Crystal	Space group	Theory	Theoretical band gap [eV]	lab value
LiBi4Nb3O14	C2/c	HSE06 hybrid DFT	4.0	band gap 3.0 eV